Computed values

According to the study of adsorption in HSE06+D4 (starting from r2SCAN's structures), a (010)-oriented La2Ni2Au surface (Cmmm, No. 65) has a HSE06-D4 adsorption energy of OH of -1.24 eV, a Cl* adsorption energy ΔE_ads (hybrid DFT, HSE06+D4) of -2.43 eV and a difference in adsorption energies (Cl minus OH) at the HSE06-D4 level of -1.19 eV.